Computed values

r²SCAN+U gives triclinic NaMnCm₃Ti₃O₁₂ (P1, No. 1) (remark: One compound that might be among its lowest competing phases, Na5Mn6Cm11Ti10O48 (structure by analogy, space group P1, with 80 atoms in its primitive cell), went uncalculated, so the energy above the hull may be too low) an energy above hull of 11 meV/atom. r²SCAN+rVV10 gives trigonal BaInAs (P3m1, No. 156) a distance to the next valence band of 1.33 eV.